{"formula": "Pd3AuGa2", "sg": "Ibam", "xc": "r²SCAN", "unscreened free-electron (Drude) plasma energy [eV]": 5.28, "minimum principal-axis bare plasma energy ħω_p,min [eV]": 5.14, "negative of the ratio of the real to the imaginary part of the permittivity at 633 nm": 0.35, "solar absorptivity of the opaque material [%]": 40, "fraction of daylight transmitted by a 10-nm-thick film [%]": 26, "hyperbolic spectral bandwidth Δ(ħω) [eV]": 0.00}
{"formula": "BaGa2Ge2O8", "sg": "P21/c", "case": "gallium on the germanium site (Ga_Ge), 4e (0.06, 0.08, 0.74)", "xc": "r2SCAN with HSE06 band edges", "remark": "further charges may be stable", "number of unpaired spins in charge state 0": 1, "number of unpaired spins in charge state -1": 0.00}
{"formula": "Ti2O2Te", "sg": "C2", "xc": "r2SCAN+U", "maximum local moment m_max [Bohr magnetons]": 0.81, "saturation magnetic polarisation J_s [T]": 0.32, "absolute DOS spin polarization at E_F [%]": 70, "energetic preference for ferromagnetism over the lowest-lying alternative ordering [meV per magnetic atom]": 8}
{"formula": "TaN (11-20) [P-62m] grown on orthorhombic InSbS3 (001)", "xc": "r2SCAN+rVV10", "shortest interfacial contact distance [angstrom]": 2.24}
{"formula": "PdNiGe", "sg": "P4/nmm", "case": "+1.5% biaxial strain parallel to (110), zero out-of-plane strain", "xc": "MGGAC", "DOS near E_F (about ±0.2 eV) [states/eV per atom]": 0.174}
{"formula": "Bi3Mn2Sb3O14", "sg": "R-3m", "xc": "r2SCAN+U", "bulk/shear modulus ratio": 2.07, "longitudinal wave speed c_L [km s⁻¹]": 5.98, "v_t [km s⁻¹]": 3.24, "mean sound velocity v_m [km s⁻¹]": 3.62, "Debye temperature [K]": 458, "minimum lattice thermal conductivity [W m⁻¹ K⁻¹]": 1.3}
{"formula": "HfTaNbC3", "sg": "P-3m1", "xc": "HSE06", "lowest ω_opt(Γ) (< 0 if imaginary) [1/cm]": 81.53}
{"formula": "Cu6GeMoS8", "sg": "P63mc", "xc": "r2SCAN shifted to the HSE06 gap", "long-wavelength refractive index": 2.78, "ion-clamped dielectric constant": 7.73, "index of refraction at 589 nm": 3.38, "birefringence in the long-wavelength limit": 0.008, "optical anisotropy Δn (589 nm)": 0.044, "photon energy at which the direct absorption coefficient reaches 1 μm⁻¹ [eV]": 1.93}
{"formula": "SrCaRh2Zn", "sg": "Imm2", "xc": "r²SCAN", "C44 [GPa]": 21.7, "C55 [GPa]": 26.7, "C66 [GPa]": 41.2}
{"formula": "amorphous Zr54Ca46", "xc": "r²SCAN", "remark": "a learned potential made the glass; the alloy has partly unmixed", "harmonic vibrational heat capacity per unit mass at 500 K [J/g·K]": 0.364, "harmonic vibrational heat capacity per unit mass at 600 K [J/g·K]": 0.365}
{"formula": "Sr7CaCoFe7O24", "sg": "R3m", "xc": "r2SCAN+U", "DOS(E_F) [per eV per atom]": 0.11}
{"formula": "La2AuZn4Si3", "sg": "P-4m2", "xc": "r²SCAN", "density [g/cc]": 7.18}
{"formula": "B2SO6", "sg": "Ibam", "xc": "r²SCAN", "1D u_rms(B) at 298 K [angstrom]": 0.080, "1D u_rms(S) at 298 K [angstrom]": 0.068, "1D u_rms(O) at 298 K [angstrom]": 0.087}
{"formula": "V14FeRu", "sg": "P4/mmm", "xc": "r²SCAN", "magnetic moment [μB/atom]": 0.03}
{"formula": "Pmmn Cu3Al(100) on P-3m1 La2O3(0001)", "xc": "r2SCAN+rVV10 with HSE06 band edges", "remark": "this method failed a lab check: a barrier's change between two metals on one substrate", "E_c − E_F at the interface [eV]": 2.02, "E_F − E_v at the interface [eV]": 3.25}
{"formula": "Cd4Hg2S4TeSe", "sg": "P1", "case": "+1.5% isotropic strain within the (001) plane", "xc": "LDA", "remark": "doubtful: the gap is so narrow that the bands may be crossed or inverted", "calculated band gap E_g [eV]": 0.02}
{"formula": "weissbergite (TlSbS2)", "sg": "P-1", "xc": "r2SCAN+rVV10", "B_0 [GPa]": 26}
{"formula": "NiRhSn", "sg": "P4/nmm", "xc": "r²SCAN", "hyperbolic spectral bandwidth Δ(ħω) [eV]": 0.00, "mean ε2 over 800–2500 nm (interband only, no Drude term)": 29}
{"formula": "LaAuS2", "sg": "C2/m", "case": "(010) surface, 6.9 Å film", "xc": "PBEsol", "E_vac − E_CBM [eV]": 3.56}
{"formula": "Sr6SeS5", "sg": "C2/m", "xc": "r2SCAN+rVV10", "root-mean-square displacement of sulfur atoms along a at 298 K [angstrom]": 0.093, "RMS atomic displacement (S, b axis, 298 K) [angstrom]": 0.093, "square root of the c-axis mean-square displacement (MSD) of S at 298 K [angstrom]": 0.093}
{"formula": "TaWO4", "sg": "Pmn21", "xc": "LDA", "DOS near E_F (about ±0.4 eV) [states/eV per atom]": 0.371}
{"formula": "Hg2MoO3(SeO3)", "sg": "Pbcm", "xc": "HSE06", "calculated band gap E_g [eV]": 3.07}
{"formula": "Fe3Pt5", "sg": "Cmmm", "xc": "r²SCAN", "Fe 3d projected DOS at the Fermi level (states/eV per Fe atom)": 0.45, "Pt 5d projected DOS at the Fermi level (states/eV per Pt atom)": 0.28}
{"formula": "orthorhombic bismuth metasilicate", "sg": "Cmc21", "xc": "r2SCAN with the gap of HSE06, with independent particles", "193 nm k value of the film": 1.24, "real part of the film's complex refractive index at 193 nm": 2.65}
{"formula": "Ru3IrO8", "sg": "Immm", "xc": "r²SCAN", "mean atomic volume [A^3/atom]": 10.5}
{"formula": "vacancy-ordered layered perovskite cesium bismuth bromide", "case": "substitutional lead on the bismuth site (Pb_Bi), Δμ at the growth limit of lowest defect ΔH_f", "xc": "r2SCAN+rVV10 with HSE06 band edges", "midgap formation energy [eV]": 0.69}
{"formula": "Cu3In", "sg": "P63/mmc", "xc": "r2SCAN+rVV10", "B_0 [GPa]": 132}
{"formula": "C15H13Br2MnN3", "sg": "P-1", "xc": "r2SCAN+rVV10", "mean Mn spin magnetic moment including the spin polarization it induces [Bohr magnetons]": 5}
{"formula": "LiBaLaIrO6 (311) surface", "sg": "F-43m", "xc": "r²SCAN", "remark": "perhaps lowered by a distortion", "specific surface energy [J/m^2]": 0.99}
{"formula": "Rb2LaNb2O7", "sg": "Cmcm", "xc": "r²SCAN", "reflectivity (450 nm) [%]": 11, "reflectivity (550 nm) [%]": 8, "reflectivity (633 nm) [%]": 6, "reflectivity (650 nm) [%]": 6}
{"formula": "RbCuCoSe3", "sg": "P21/m", "xc": "r²SCAN", "CIELAB lightness L*": 68, "CIE a*": -3, "CIELAB b* (+ yellow, − blue)": 3, "C*_ab": 4}
{"formula": "Cu3AlSe4", "sg": "I-42m", "xc": "r²SCAN", "unscreened free-electron (Drude) plasma energy [eV]": 3.34, "lowest plasmon frequency [eV]": 1.91, "above-plasmon transparency window width [eV]": 0.33, "solar absorptivity of the opaque material [%]": 52, "fraction of daylight transmitted by a 10-nm-thick film [%]": 89, "hyperbolic spectral bandwidth Δ(ħω) [eV]": 0.00}